Computed values

AuInTe₄ (C2/m, no. 12) / HSE06 / formation energy from the elements: -0.14 eV atom⁻¹
C₁₂H₈N₄O₁₄Pr₂ (C2/c, no. 15) / r²SCAN+rVV10 / formation energy from the elements: -1.14 eV atom⁻¹
Pt₂VNiGe₂ (P-4m2, no. 115) / PBEsol / formation energy from the elements: -0.27 eV atom⁻¹
FeAs₂O₄ (P4₂/mbc, no. 135) / r²SCAN+U / formation energy from the elements: -1.42 eV atom⁻¹
Pu2C3-type Th₂C₃ / r²SCAN / formation energy from the elements: -0.38 eV atom⁻¹
K₃Ta₂As (Cmcm, no. 63) / r²SCAN / formation energy from the elements: -0.27 eV atom⁻¹
LiGeSbTe3 (P3m1) / HSE06 / formation energy from the elements: -0.33 eV atom⁻¹
NaScPuBr6 (P-31c) / r²SCAN+U / formation energy from the elements: -1.91 eV atom⁻¹
NaRuBr₆ (P4₂/m, no. 84) / r²SCAN+rVV10 / formation energy from the elements: -0.64 eV atom⁻¹
La₂NiSnO₆ (P2₁/c, no. 14) / r²SCAN+U / formation energy from the elements: -2.79 eV atom⁻¹
La2Pd3AuGa4 (P-4m2) / r²SCAN / formation energy from the elements: -0.84 eV atom⁻¹
ScCrTaO₇ (P-3m1, no. 164) / r²SCAN+rVV10 / formation energy from the elements: -2.65 eV atom⁻¹
Ag₃S₂Br₂ (C2/m, no. 12) / r²SCAN / formation energy from the elements: -0.29 eV atom⁻¹
LiCo₂Cl₆ (C2/c, no. 15) / r²SCAN+U+rVV10 / formation energy from the elements: -1.04 eV atom⁻¹
LaTi₂Al₂₀ (Fd-3m, no. 227) / revPBE+D3 / formation energy from the elements: -0.23 eV atom⁻¹
Gd₃Ga₅O₁₂ (Ia-3d, no. 230) / RPBE / formation energy from the elements: -2.32 eV atom⁻¹
Sr₂Ca₂As₂O (I4/mmm, no. 139) / r²SCAN+rVV10 / formation energy from the elements: -2.01 eV atom⁻¹
RuRh₈ (I4/mmm, no. 139) / r²SCAN / formation energy from the elements: 0.00 eV atom⁻¹
K₃Ce₂VSe₆ (C2/m, no. 12) / r²SCAN+rVV10 / formation energy from the elements: -1.70 eV atom⁻¹
Pt₂Se₃ (Cmcm, no. 63) / HSE06 (remark: doubtful: it includes the strain energy of another functional's geometry) / formation energy from the elements: -0.36 eV atom⁻¹
C₁₆H₁₄CoN₄O₂S₂ (P-1, no. 2) / r²SCAN+rVV10 / formation energy from the elements: -0.09 eV atom⁻¹
Ta₃W₂In (P4/nmm, no. 129) / r²SCAN / formation energy from the elements: -0.04 eV atom⁻¹
AgCuHgSnSe₄ (Ama2, no. 40) / MS0 (remark: doubtful: it includes the strain energy of another functional's geometry) / formation energy from the elements: -0.19 eV atom⁻¹
Zr₃V₂Ge₃ (P6₃/mcm, no. 193) / r²SCAN / formation energy from the elements: -0.75 eV atom⁻¹